Formula; Method; Remark; Result
Pd20Sb7; r2SCAN meta-GGA; -; "volume change on forming from the elements -13.79 %; heat of formation -1168.8 kJ/mol; energy above competing phases -28.4 kJ/mol; Young's modulus 85.300 GPa; bulk modulus 151.9 GPa; shear modulus 30.3 GPa"
Au9In4 with 4 of 36 Au atoms replaced by Zn and 3 of 16 In atoms by Al; r2SCAN meta-GGA; it fails the test of stability; "volume change on forming from the elements -1.32 %; heat of formation -0.200 eV/atom; energy above competing phases 0.028 eV/atom"
Ni2In with Ag on 3 of 16 Ni sites and Al on 2 of 8 In sites; r2SCAN meta-GGA; it fails the test of stability; "volume change on forming from the elements -12.52 %; heat of formation -0.1186 eV/atom; energy above competing phases 0.1341 eV/atom"
Cu6Sn5 with 1 of 12 Cu atoms replaced by Pt and 4 of 10 Sn atoms by Bi; r2SCAN meta-GGA; it fails the test of stability; "volume change on forming from the elements -8.42 %; heat of formation -0.0127 eV/atom; energy above competing phases 0.0773 eV/atom"
PtIn2 with 1 of 7 Pt atoms replaced by Au and 6 of 14 In atoms by Pb; r2SCAN meta-GGA; -; "volume change on forming from the elements -1.12 %; heat of formation -0.406 eV/atom; energy above competing phases 0.019 eV/atom"
CuSn with 3 of 10 Cu atoms replaced by Zn and 2 of 10 Sn atoms by Pb; r2SCAN meta-GGA; it fails the test of stability; "volume change on forming from the elements -1.70 %; heat of formation 0.00285 eV/atom; energy above competing phases 0.060 eV/atom"
AuSn with palladium occupying 5 out of 10 gold sites; r2SCAN meta-GGA; -; "volume change on forming from the elements -2.73 %; heat of formation -0.394 eV/atom; energy above competing phases -0.0097 eV/atom"
AuSn2 with Bi on 8 of 16 Sn sites; r2SCAN meta-GGA; -; "volume change on forming from the elements -1.51 %; heat of formation -0.0967 eV/atom; energy above competing phases 0.0318 eV/atom"
pure Au5Zn8; r2SCAN meta-GGA; -; "volume change on forming from the elements -0.955 %; heat of formation -230 kJ/mol; energy above competing phases 22 kJ/mol"
Cu9In4 with tin occupying 6 out of 16 indium sites; r2SCAN meta-GGA; -; "volume change on forming from the elements -9.55 %; heat of formation 0.0074 eV/atom; energy above competing phases 0.0436 eV/atom"
AgAl with 2 of 10 Ag atoms replaced by Au and 2 of 10 Al atoms by Sb; r2SCAN meta-GGA; it fails the test of stability; "volume change on forming from the elements -2.33 %; heat of formation 0.0114 eV/atom; energy above competing phases 0.22 eV/atom"
Ni3Ga4 with Sn on 13 of 32 Ga sites; r2SCAN meta-GGA; it fails the test of stability; "volume change on forming from the elements -14.8 %; heat of formation -0.225 eV/atom; energy above competing phases 0.12 eV/atom"
Ni3Sn4 with 1 of 9 Ni atoms replaced by Au and 1 of 12 Sn atoms by Sb; r2SCAN meta-GGA; -; "volume change on forming from the elements -11.7 %; heat of formation -0.224 eV/atom; energy above competing phases 0.016 eV/atom"
Au2Bi with 2 of 16 Au atoms replaced by Zn and 2 of 8 Bi atoms by In; r2SCAN meta-GGA; it fails the test of stability; "volume change on forming from the elements -7.08 %; heat of formation -0.0358 eV/atom; energy above competing phases 0.0621 eV/atom"
AuSn with 5 of 10 Au atoms replaced by Cu and 5 of 10 Sn atoms by Bi; r2SCAN meta-GGA; it fails the test of stability; "volume change on forming from the elements -5.18 %; heat of formation -0.0408 eV/atom; energy above competing phases 0.0556 eV/atom"
Ag3Sn with Ni on 4 of 18 Ag sites and Bi on 1 of 6 Sn sites; r2SCAN meta-GGA; it fails the test of stability; "volume change on forming from the elements -7.68 %; heat of formation 0.0246 eV/atom; energy above competing phases 0.11 eV/atom"